Ca3Ni2Al2 in Pbcm by r2SCAN -> plasma frequency ωp 1.92 eV, rms Fermi velocity ⟨v_F²⟩^(1/2) 2.25 ×10⁵ m/s, ρ0λ product 33.9 ×10⁻¹⁶ Ω m², ωp,min 1.23 eV, maximum plasma frequency 2.40 eV, resistivity × MFP along the best axis 24.5 ×10⁻¹⁶ Ω m²